DFT results

r²SCAN run on Ho3Mg3PdIn2 (P-62m) finished: crystallographic density Dx = 7.02 g cm⁻³, signed distance to the hull of all other phases (positive above) = 7 meV atom⁻¹, electronic density of states at the Fermi level N(EF) = 0.63 per eV per atom
PET-OMAD-S (machine-learned potential) run on CaAl2Si2-type BaCd2As2 (P-3m1) finished: V/N = 26.8 Å^3/atom
r²SCAN run on Hg(OH)F (P2_12_12_1) finished: ΔHf = -1.14 eV atom⁻¹
DD-r2SCANH with spin-orbit coupling run on Sb2(AsO4)(PO4) (P21/m) finished: lowest direct band-to-band transition energy minus band gap in DD-r2SCANH = 0.29 eV
r²SCAN run on GaB2As2Sb (I-4m2) finished: calculated bandgap = 0.38 eV
WC run on MoGeSi (P4/mmm) finished: calculated bandgap = 0.00 eV
r²SCAN run on KFeO2 (I-42d) finished: crystallographic density Dx = 3.38 g cm⁻³, signed distance to the hull of all other phases (positive above) = -67 meV atom⁻¹, cohesive energy Ec = 4.60 eV atom⁻¹
r2SCAN+rVV10 run on AgAuS (Cmme) finished: ΔHf = -0.05 eV atom⁻¹
VASP (PBEsol with hybrid band edges) run on silicon–germanium containing 5% germanium and 10^19.02 gallium atoms/cm³, grown at 700 °C in a hydrogen ambient of 10^0 bar finished: decimal logarithm of the hole number density per cubic centimetre = 19.02, acceptor level measured from the valence-band edge = 0.0413 eV, log10 of the compensating charge concentration in cm⁻³ = 13.37, chemical-potential supersaturation = 0.00487 eV
r²SCAN run on LaAlH6 (R-3m) finished: ΔHf = -0.43 eV atom⁻¹
r²SCAN run on Tl4Cd3F12 (R-3m) finished: ΔHf = -2.19 eV atom⁻¹
r²SCAN run on NaInS2 (Pmc2_1) finished: calculated bandgap = 2.12 eV [lab value: NaInS2 (R-3m): band gap = 2.3 eV]